Calculated properties

crystal	space group	functional	remark	excess enthalpy over a mechanical mixture of Pm Mo2STe3 and Pm Mo2SSe3 [meV atom⁻¹]
Mo2STeSe2	Pm	r2SCAN-L	doubtful: it includes the strain energy of another functional's geometry	-8.798